{"formula": "RuRh7Pt4", "sg": "#164", "xc": "r2SCAN", "free-carrier plasma frequency [eV]": 7.05, "Fermi-surface rms average of vF [×10⁵ m/s]": 4.46, "electrical resistivity times electron MFP [×10⁻¹⁶ Ω m²]": 4.84, "lowest plasma frequency ωp [eV]": 5.21, "highest plasma frequency ωp in any direction [eV]": 7.81, "figure of merit ρλ along the optimal transport axis [×10⁻¹⁶ Ω m²]": 3.95}
{"formula": "Rb2MnAlSe4", "sg": "#70", "xc": "r2SCAN+rVV10", "free-carrier plasma frequency [eV]": 0.92, "Fermi-surface rms average of vF [×10⁵ m/s]": 1.87, "electrical resistivity times electron MFP [×10⁻¹⁶ Ω m²]": 126, "lowest plasma frequency ωp [eV]": 0.79, "highest plasma frequency ωp in any direction [eV]": 1.03, "figure of merit ρλ along the optimal transport axis [×10⁻¹⁶ Ω m²]": 94.8}
{"formula": "Pt5GaBi", "sg": "#123", "xc": "r2SCAN", "free-carrier plasma frequency [eV]": 2.78, "Fermi-surface rms average of vF [×10⁵ m/s]": 4.17, "electrical resistivity times electron MFP [×10⁻¹⁶ Ω m²]": 30.0, "lowest plasma frequency ωp [eV]": 2.62, "highest plasma frequency ωp in any direction [eV]": 2.86, "figure of merit ρλ along the optimal transport axis [×10⁻¹⁶ Ω m²]": 27.3}
{"formula": "Au3Se5", "sg": "#1", "xc": "r2SCAN+rVV10", "free-carrier plasma frequency [eV]": 0.40, "Fermi-surface rms average of vF [×10⁵ m/s]": 1.76, "electrical resistivity times electron MFP [×10⁻¹⁶ Ω m²]": 591, "lowest plasma frequency ωp [eV]": 0.15, "highest plasma frequency ωp in any direction [eV]": 0.51, "figure of merit ρλ along the optimal transport axis [×10⁻¹⁶ Ω m²]": 384}
{"formula": "MgVCu4Al2", "sg": "P4/mmm", "xc": "r2SCAN", "free-carrier plasma frequency [eV]": 3.02, "Fermi-surface rms average of vF [×10⁵ m/s]": 3.97, "electrical resistivity times electron MFP [×10⁻¹⁶ Ω m²]": 23.4}
{"formula": "Pt7InSi2", "sg": "#139", "xc": "r2SCAN", "free-carrier plasma frequency [eV]": 4.43, "Fermi-surface rms average of vF [×10⁵ m/s]": 6.47, "electrical resistivity times electron MFP [×10⁻¹⁶ Ω m²]": 17.5, "lowest plasma frequency ωp [eV]": 4.26, "highest plasma frequency ωp in any direction [eV]": 4.76, "figure of merit ρλ along the optimal transport axis [×10⁻¹⁶ Ω m²]": 14.1}
{"formula": "YTi3Fe8", "sg": "R3m", "xc": "r2SCAN", "free-carrier plasma frequency [eV]": 3.18, "Fermi-surface rms average of vF [×10⁵ m/s]": 3.13, "electrical resistivity times electron MFP [×10⁻¹⁶ Ω m²]": 16.2, "lowest plasma frequency ωp [eV]": 3.10, "highest plasma frequency ωp in any direction [eV]": 3.21, "figure of merit ρλ along the optimal transport axis [×10⁻¹⁶ Ω m²]": 15.9}
{"formula": "CaAuZn5", "sg": "#62", "xc": "r2SCAN", "free-carrier plasma frequency [eV]": 2.79, "Fermi-surface rms average of vF [×10⁵ m/s]": 5.51, "electrical resistivity times electron MFP [×10⁻¹⁶ Ω m²]": 37.9, "lowest plasma frequency ωp [eV]": 2.48, "highest plasma frequency ωp in any direction [eV]": 3.11, "figure of merit ρλ along the optimal transport axis [×10⁻¹⁶ Ω m²]": 31.4}
{"formula": "AgNi3O2F6", "sg": "#164", "xc": "r2SCAN+U", "free-carrier plasma frequency [eV]": 0.96, "Fermi-surface rms average of vF [×10⁵ m/s]": 1.40, "electrical resistivity times electron MFP [×10⁻¹⁶ Ω m²]": 85.1, "lowest plasma frequency ωp [eV]": 0.63, "highest plasma frequency ωp in any direction [eV]": 1.09, "figure of merit ρλ along the optimal transport axis [×10⁻¹⁶ Ω m²]": 72.9}
{"formula": "Tm3Cu4Sn4", "sg": "#12", "xc": "r2SCAN", "free-carrier plasma frequency [eV]": 3.18, "Fermi-surface rms average of vF [×10⁵ m/s]": 6.05, "electrical resistivity times electron MFP [×10⁻¹⁶ Ω m²]": 31.9, "lowest plasma frequency ωp [eV]": 2.48, "highest plasma frequency ωp in any direction [eV]": 3.89, "figure of merit ρλ along the optimal transport axis [×10⁻¹⁶ Ω m²]": 23.0}
{"formula": "MnTi3Te6", "sg": "R-3", "xc": "r2SCAN", "free-carrier plasma frequency [eV]": 1.84, "Fermi-surface rms average of vF [×10⁵ m/s]": 2.67, "electrical resistivity times electron MFP [×10⁻¹⁶ Ω m²]": 43.3, "lowest plasma frequency ωp [eV]": 0.66, "highest plasma frequency ωp in any direction [eV]": 2.20, "figure of merit ρλ along the optimal transport axis [×10⁻¹⁶ Ω m²]": 30.6}
{"formula": "ScCo2GeC", "sg": "Cmcm", "xc": "r2SCAN", "free-carrier plasma frequency [eV]": 3.10, "Fermi-surface rms average of vF [×10⁵ m/s]": 3.83, "electrical resistivity times electron MFP [×10⁻¹⁶ Ω m²]": 20.4, "lowest plasma frequency ωp [eV]": 2.74, "highest plasma frequency ωp in any direction [eV]": 3.37, "figure of merit ρλ along the optimal transport axis [×10⁻¹⁶ Ω m²]": 17.7}
{"formula": "BaIrIn5", "sg": "#123", "xc": "r2SCAN", "free-carrier plasma frequency [eV]": 4.38, "Fermi-surface rms average of vF [×10⁵ m/s]": 7.44, "electrical resistivity times electron MFP [×10⁻¹⁶ Ω m²]": 19.8, "lowest plasma frequency ωp [eV]": 3.75, "highest plasma frequency ωp in any direction [eV]": 4.67, "figure of merit ρλ along the optimal transport axis [×10⁻¹⁶ Ω m²]": 17.4}
{"formula": "Zr2NiAl2", "sg": "#15", "xc": "r2SCAN", "free-carrier plasma frequency [eV]": 2.70, "Fermi-surface rms average of vF [×10⁵ m/s]": 2.35, "electrical resistivity times electron MFP [×10⁻¹⁶ Ω m²]": 16.9, "lowest plasma frequency ωp [eV]": 2.01, "highest plasma frequency ωp in any direction [eV]": 3.24, "figure of merit ρλ along the optimal transport axis [×10⁻¹⁶ Ω m²]": 11.7}
{"formula": "LiVS2", "sg": "P-3m1", "xc": "r2SCAN", "free-carrier plasma frequency [eV]": 0.53, "Fermi-surface rms average of vF [×10⁵ m/s]": 1.38, "electrical resistivity times electron MFP [×10⁻¹⁶ Ω m²]": 262, "lowest plasma frequency ωp [eV]": 0.38, "highest plasma frequency ωp in any direction [eV]": 0.59, "figure of merit ρλ along the optimal transport axis [×10⁻¹⁶ Ω m²]": 217}
{"formula": "VCr2B2", "sg": "#127", "xc": "r2SCAN", "free-carrier plasma frequency [eV]": 4.33, "Fermi-surface rms average of vF [×10⁵ m/s]": 3.35, "electrical resistivity times electron MFP [×10⁻¹⁶ Ω m²]": 9.54, "lowest plasma frequency ωp [eV]": 4.15, "highest plasma frequency ωp in any direction [eV]": 4.41, "figure of merit ρλ along the optimal transport axis [×10⁻¹⁶ Ω m²]": 9.26}
{"formula": "Sc3TiCu4", "sg": "#123", "xc": "r2SCAN", "free-carrier plasma frequency [eV]": 3.99, "Fermi-surface rms average of vF [×10⁵ m/s]": 4.11, "electrical resistivity times electron MFP [×10⁻¹⁶ Ω m²]": 13.6, "lowest plasma frequency ωp [eV]": 2.17, "highest plasma frequency ωp in any direction [eV]": 4.64, "figure of merit ρλ along the optimal transport axis [×10⁻¹⁶ Ω m²]": 10.3}
{"formula": "MgNiRhGa", "sg": "#216", "xc": "r2SCAN", "free-carrier plasma frequency [eV]": 5.32, "Fermi-surface rms average of vF [×10⁵ m/s]": 5.57, "electrical resistivity times electron MFP [×10⁻¹⁶ Ω m²]": 12.1}
{"formula": "NiPt3Zn2", "sg": "#123", "xc": "r2SCAN", "free-carrier plasma frequency [eV]": 4.02, "Fermi-surface rms average of vF [×10⁵ m/s]": 4.55, "electrical resistivity times electron MFP [×10⁻¹⁶ Ω m²]": 15.7, "lowest plasma frequency ωp [eV]": 2.73, "highest plasma frequency ωp in any direction [eV]": 4.52, "figure of merit ρλ along the optimal transport axis [×10⁻¹⁶ Ω m²]": 12.0}
{"formula": "NiAgAu2", "sg": "#123", "xc": "r2SCAN", "free-carrier plasma frequency [eV]": 3.56, "Fermi-surface rms average of vF [×10⁵ m/s]": 5.08, "electrical resistivity times electron MFP [×10⁻¹⁶ Ω m²]": 23.8, "lowest plasma frequency ωp [eV]": 3.35, "highest plasma frequency ωp in any direction [eV]": 3.66, "figure of merit ρλ along the optimal transport axis [×10⁻¹⁶ Ω m²]": 21.6}
{"formula": "Ba2Zn2Ga2Cr7Sn2O22", "sg": "#164", "xc": "r2SCAN+U", "free-carrier plasma frequency [eV]": 0.42, "Fermi-surface rms average of vF [×10⁵ m/s]": 0.50, "electrical resistivity times electron MFP [×10⁻¹⁶ Ω m²]": 169, "lowest plasma frequency ωp [eV]": 0.13, "highest plasma frequency ωp in any direction [eV]": 0.51, "figure of merit ρλ along the optimal transport axis [×10⁻¹⁶ Ω m²]": 117}
{"formula": "HfZr2Mn8Al", "sg": "#156", "xc": "r2SCAN", "free-carrier plasma frequency [eV]": 1.03, "Fermi-surface rms average of vF [×10⁵ m/s]": 1.00, "electrical resistivity times electron MFP [×10⁻¹⁶ Ω m²]": 53.6, "lowest plasma frequency ωp [eV]": 0.90, "highest plasma frequency ωp in any direction [eV]": 1.25, "figure of merit ρλ along the optimal transport axis [×10⁻¹⁶ Ω m²]": 40.4}
{"formula": "La3Mg2Ag", "sg": "P4/mmm", "xc": "r2SCAN", "free-carrier plasma frequency [eV]": 3.25, "Fermi-surface rms average of vF [×10⁵ m/s]": 3.98, "electrical resistivity times electron MFP [×10⁻¹⁶ Ω m²]": 21.9, "lowest plasma frequency ωp [eV]": 2.99, "highest plasma frequency ωp in any direction [eV]": 3.37, "figure of merit ρλ along the optimal transport axis [×10⁻¹⁶ Ω m²]": 19.7}
{"formula": "Hf5CuZn4", "sg": "P4/mmm", "xc": "r2SCAN", "free-carrier plasma frequency [eV]": 2.15, "Fermi-surface rms average of vF [×10⁵ m/s]": 2.47, "electrical resistivity times electron MFP [×10⁻¹⁶ Ω m²]": 32.6, "lowest plasma frequency ωp [eV]": 1.43, "highest plasma frequency ωp in any direction [eV]": 2.43, "figure of merit ρλ along the optimal transport axis [×10⁻¹⁶ Ω m²]": 25.2}
{"formula": "Ca2Pd4Si3", "sg": "#64", "xc": "r2SCAN", "free-carrier plasma frequency [eV]": 3.93, "Fermi-surface rms average of vF [×10⁵ m/s]": 4.74, "electrical resistivity times electron MFP [×10⁻¹⁶ Ω m²]": 16.5, "lowest plasma frequency ωp [eV]": 3.81, "highest plasma frequency ωp in any direction [eV]": 4.11, "figure of merit ρλ along the optimal transport axis [×10⁻¹⁶ Ω m²]": 15.2}
{"formula": "ZrTi2Fe3", "sg": "#123", "xc": "r2SCAN", "free-carrier plasma frequency [eV]": 5.19, "Fermi-surface rms average of vF [×10⁵ m/s]": 4.36, "electrical resistivity times electron MFP [×10⁻¹⁶ Ω m²]": 9.20, "lowest plasma frequency ωp [eV]": 4.68, "highest plasma frequency ωp in any direction [eV]": 5.43, "figure of merit ρλ along the optimal transport axis [×10⁻¹⁶ Ω m²]": 8.17}
{"formula": "Mg5Zn4", "sg": "P63/mcm", "xc": "r2SCAN", "free-carrier plasma frequency [eV]": 6.76, "Fermi-surface rms average of vF [×10⁵ m/s]": 9.95, "electrical resistivity times electron MFP [×10⁻¹⁶ Ω m²]": 11.4, "lowest plasma frequency ωp [eV]": 6.64, "highest plasma frequency ωp in any direction [eV]": 7.01, "figure of merit ρλ along the optimal transport axis [×10⁻¹⁶ Ω m²]": 10.7}
{"formula": "Pd14CuBi", "sg": "#38", "xc": "r2SCAN", "free-carrier plasma frequency [eV]": 3.16, "Fermi-surface rms average of vF [×10⁵ m/s]": 2.26, "electrical resistivity times electron MFP [×10⁻¹⁶ Ω m²]": 13.4, "lowest plasma frequency ωp [eV]": 2.44, "highest plasma frequency ωp in any direction [eV]": 3.57, "figure of merit ρλ along the optimal transport axis [×10⁻¹⁶ Ω m²]": 10.8}
{"formula": "Ag3TcCl8", "sg": "C222", "xc": "r2SCAN+rVV10", "free-carrier plasma frequency [eV]": 1.50, "Fermi-surface rms average of vF [×10⁵ m/s]": 1.97, "electrical resistivity times electron MFP [×10⁻¹⁶ Ω m²]": 59.2, "lowest plasma frequency ωp [eV]": 0.21, "highest plasma frequency ωp in any direction [eV]": 1.87, "figure of merit ρλ along the optimal transport axis [×10⁻¹⁶ Ω m²]": 38.6}
{"formula": "Sc4Pd2Ga5", "sg": "#10", "xc": "r2SCAN", "free-carrier plasma frequency [eV]": 3.86, "Fermi-surface rms average of vF [×10⁵ m/s]": 4.53, "electrical resistivity times electron MFP [×10⁻¹⁶ Ω m²]": 16.0, "lowest plasma frequency ωp [eV]": 2.77, "highest plasma frequency ωp in any direction [eV]": 4.92, "figure of merit ρλ along the optimal transport axis [×10⁻¹⁶ Ω m²]": 10.5}
{"formula": "TaRh2Pt4", "sg": "#12", "xc": "r2SCAN", "free-carrier plasma frequency [eV]": 3.89, "Fermi-surface rms average of vF [×10⁵ m/s]": 3.12, "electrical resistivity times electron MFP [×10⁻¹⁶ Ω m²]": 11.3, "lowest plasma frequency ωp [eV]": 3.30, "highest plasma frequency ωp in any direction [eV]": 4.24, "figure of merit ρλ along the optimal transport axis [×10⁻¹⁶ Ω m²]": 9.71}
{"formula": "Sr2Pd3InGa4", "sg": "P-4m2", "xc": "r2SCAN", "free-carrier plasma frequency [eV]": 4.71, "Fermi-surface rms average of vF [×10⁵ m/s]": 5.67, "electrical resistivity times electron MFP [×10⁻¹⁶ Ω m²]": 13.1, "lowest plasma frequency ωp [eV]": 3.04, "highest plasma frequency ωp in any direction [eV]": 5.35, "figure of merit ρλ along the optimal transport axis [×10⁻¹⁶ Ω m²]": 10.2}